LiCr2Mo3O12 (P2_1/c, monoclinic) was studied in r2SCAN+U, where its net magnetic moment equals 0.00 μB/formula unit.
Within r2SCAN+U, schafarzikite-type NiSb2O4 is found to have a net magnetic moment of 0.00 μB/formula unit.
Ba2MnNbO6 (Fm-3m, cubic) was studied in DFT-PBEsol (remark: not the ground state), where its net magnetic moment equals 3.93 μB/formula unit.
Zr8Mo4SbO20(PO4)7 (P1, triclinic) was studied in DFT-HSE06, where its net magnetic moment equals 0.00 μB/formula unit.
PtNi3O6 (R3, rhombohedral) was studied in PBEsol+SOC, where its net magnetic moment equals 0.00 μB/formula unit.
Within DFT-r2SCAN, Hf2NbC3 (P6_3mc, hexagonal) is found to have a net magnetic moment of 0.00 μB/formula unit.
copper(I) iodide-V was studied in optB86b-vdW, where its net magnetic moment equals 0.00 μB/formula unit.
SbNiO3 (Pnma, orthorhombic) was studied in DFT-r2SCAN (remark: not the ground state), where its net magnetic moment equals 1.86 μB/formula unit.
Cs3NiPb4 (Cmcm, orthorhombic) was studied in DFT-PBE, where its net magnetic moment equals 0.00 μB/formula unit.
Tl2Ta4O11 (C222_1, orthorhombic) was studied in DFT-r2SCAN, where its net magnetic moment equals 0.00 μB/formula unit.
Within MS-B86bl, Co4Cu (R-3m, rhombohedral) (remark: another spin order may be lower) is found to have a net magnetic moment of 6.93 μB/formula unit.
Within DFT-r2SCAN, FeCo6Ni2 (C2/m, monoclinic) (remark: another spin order may be lower) is found to have a net magnetic moment of 15.02 μB/formula unit.